Simulation summary

Crystal	Symmetry	Method	Result
PdCu2Ga8	C2/m	r2SCAN	resistivity times mean free path along worst axis 13.1 ×10⁻¹⁶ Ω m²
Hf2NbZn2	C2/m	r2SCAN	resistivity times mean free path along worst axis 23.2 ×10⁻¹⁶ Ω m²
Ba3PdPt	C2/m	r2SCAN	resistivity times mean free path along worst axis 63.8 ×10⁻¹⁶ Ω m²
Sr2RhZn5	I4mm	r2SCAN	resistivity times mean free path along worst axis 41.2 ×10⁻¹⁶ Ω m²
MoNi14Pt	Amm2	r2SCAN	resistivity times mean free path along worst axis 19.8 ×10⁻¹⁶ Ω m²; spin polarisation of current 19 %
NbFe3Al2	C2/m	r2SCAN	resistivity times mean free path along worst axis 54.3 ×10⁻¹⁶ Ω m²
Y3Mg3PdCuAl	P-6	r2SCAN	resistivity times mean free path along worst axis 25.1 ×10⁻¹⁶ Ω m²
Ba2UTiS6	C2/m	r²SCAN+rVV10	resistivity times mean free path along worst axis 154 ×10⁻¹⁶ Ω m²; spin polarisation of current 100 %
LaAu7Zn5	Imm2	r2SCAN	resistivity times mean free path along worst axis 18.0 ×10⁻¹⁶ Ω m²
Mg2Al3Ge	R-3m	r2SCAN	resistivity times mean free path along worst axis 9.66 ×10⁻¹⁶ Ω m²
Mn2Pd9Ga	P4/mmm	r2SCAN	resistivity times mean free path along worst axis 14.7 ×10⁻¹⁶ Ω m²; spin polarisation of current 7 %
Hf2Rh3Al9	C2/c	r2SCAN	resistivity times mean free path along worst axis 133 ×10⁻¹⁶ Ω m²
BaLaMg2Sn2	P-3m1	r2SCAN	resistivity times mean free path along worst axis 95.2 ×10⁻¹⁶ Ω m²
ScCu4ZnAl2	R-3m	r2SCAN	resistivity times mean free path along worst axis 10.8 ×10⁻¹⁶ Ω m²
Nb3V8Mo	P3m1	r2SCAN	resistivity times mean free path along worst axis 29.5 ×10⁻¹⁶ Ω m²
Ba2Zn5In	Cmcm	r2SCAN	resistivity times mean free path along worst axis 30.7 ×10⁻¹⁶ Ω m²